Simulation summary

With PBE+D3(BJ), we obtain for a free-standing 2D crystal of 1T-titanium(IV) selenide in P-3m1, no. 164 (number of layers: 1) a cleaving energy of 0.6 J/m2.
With r²SCAN+D4, we obtain for LiYbCl3 in Cmcm a density ρ of 4.68 g/cc and an E_compound − E_competing phases of 6 meV per atom.
With PBE+D4, we obtain for cadmium(II) chloride in R-3m, no. 166 (uniaxial strain ∥ [11-20]: +0.8%) a lowest optical phonon frequency at Γ (imaginary shown as negative) of 125.3 1/cm.
Calculations on Li2InO2F in Pmmn, no. 59 with HSE06 yield a calculated Eg^dir of 4.31 eV.
Calculations on RbCu2TaO5 in P4/mmm, no. 123 with r²SCAN+rVV10 yield a density ρ of 6.29 g/cc, an E_compound − E_competing phases of 209 meV per atom and a cohesive energy of 5.27 eV/atom.
With r²SCAN+rVV10, we obtain for TlAgHgTe2 in Pnma, no. 62 (spin polarization neglected) a heat of formation of -0.2 eV/atom.
With r²SCANh, we obtain for BaAl4S7 in Fmm2 a calculated band-gap energy of 3.6 eV.
Calculations on LiNi2P2 in I4/mmm, no. 139 with PBEsol yield a line resistivity at 8 nm linewidth and 300 K (square cross-section) of 32.2 μΩ·cm.